First-principles data

r2SCAN meta-GGA predicts that orthorhombic Sr₂IrPtGa₄ (space group Amm2) (under biaxial strain of +0.75% in the (001) plane) has a lattice constant a of 7.439 Å, a lattice constant b of 4.190 Å, a lattice constant c of 11.19 Å, a density of 8.010 g/cm³, a mean distance to the nearest neighbour of 2.693 Å and a shortest distance from Ir to its first shell of neighbours of 2.561 Å.
r2SCAN meta-GGA predicts that hexagonal Ta₂V₃Ir (space group P6₃/mmc) has a states at the Fermi level per eV per atom of its element (Ta 5d) of 0.66, a states at the Fermi level per eV per atom of its element (V 3d) of 0.89 and a states at the Fermi level per eV per atom of its element (Ir 5d) of 0.63.
r2SCAN+rVV10 gives rhombohedral NaLaSe₂ (space group R3̄m) (T = 300 K) a lattice thermal conductivity (a) of 4.3 W/(m K), a lattice thermal conductivity (b) of 4.3 W/(m K) and a lattice thermal conductivity (c) of 1.6 W/(m K).
r2SCAN+rVV10 gives monoclinic C₁₈H₆Mn₃O₁₂ (space group P2₁/c) a volume of 9.8 Å³/atom.
r2SCAN meta-GGA gives rhombohedral Ba₃CaMg₈ (space group R3m) a unscreened plasma energy of free electrons of 2.88 eV, a least unscreened plasma energy over polarisations of 2.63 eV, a lowest plasmon of 9.06 eV, a plasmonic quality −ε1/ε2 at 633 nm of 1.5, a sunlight absorbed by an opaque piece of 29 % and a daylight through a 10 nm film of 46 %.
r2SCAN with HSE06 band edges predicts that olivine-type MgAl₂S₄ has a p type limit above valence band of 0.89 eV and a n type limit below conduction band of 0.82 eV.
r2SCAN meta-GGA gives ZrTi3Co2 (space group Cmcm) a mean Bader basin volume (Zr) of 17.0 Å³, a mean Bader basin volume (Ti) of 12.8 Å³ and a mean Bader basin volume (Co) of 19.2 Å³.
HSE06 hybrid DFT gives Mg on the Cu site in hexagonal AgCuAl₂O₄ (space group P6̄m2) a transition level above valence band (+1/0) of 2.22 eV and a transition level below conduction band (+1/0) of 0.12 eV.